Measured properties

I by measurement -> heat of fusion 0.0818 eV/atom